First-principles data

At the DFT-LDA level, monoclinic WO2 shows a unit cell volume (Z = 4) of 129.6 Å³ and a volume per atom of 10.80 Å³.